Calculated properties

SrCaIrO6 (P-31c); r2SCAN; principal component of the electric field gradient at the strontium site: -0.23 ×10²¹ V/m²; Sr quadrupolar asymmetry parameter η_Q: 0.00; magnitude of C_Q(Sr): 1.70 MHz; highest Sr NQR frequency: 0.283 MHz; principal component of the electric field gradient at the calcium site: 1.67 ×10²¹ V/m²; Ca quadrupolar asymmetry parameter η_Q: 0.00
tetragonal Pt3CeB (P4mm, no. 99); r2SCAN; principal component of the electric field gradient at the boron site: -0.60 ×10²¹ V/m²; B quadrupolar asymmetry parameter η_Q: 0.00; magnitude of C_Q(B): 0.588 MHz; highest B NQR frequency: 0.294 MHz
hexagonal Y3Rh9Si2Bi3 (P-62m, no. 189); r2SCAN; principal component of the electric field gradient at the yttrium site: 1.45 ×10²¹ V/m²; Y quadrupolar asymmetry parameter η_Q: 0.60; principal component of the electric field gradient at the silicon site: -2.26 ×10²¹ V/m²; Si quadrupolar asymmetry parameter η_Q: 0.00; principal component of the electric field gradient at the bismuth site: -5.65 ×10²¹ V/m²; Bi quadrupolar asymmetry parameter η_Q: 0.72
monoclinic C14H12N4O3S (P21, no. 4); r2SCAN+rVV10; principal component of the electric field gradient at the sulfur site: -19.1 ×10²¹ V/m²; S quadrupolar asymmetry parameter η_Q: 0.22; magnitude of C_Q(S): 32.1 MHz; highest S NQR frequency: 16.2 MHz